{"compound": "ZnSbO₃", "space_group": "R3", "system": "(112̄0) surface", "method": "band alignment in G0W0 (on r2SCAN's bands)", "remark": "from the mean of two faces 0.6 eV apart", "E_vac − E_VBM at the G0W0 level [eV]": 6.71, "surface one-shot GW electron affinity at the most stable facet [eV]": 4.12}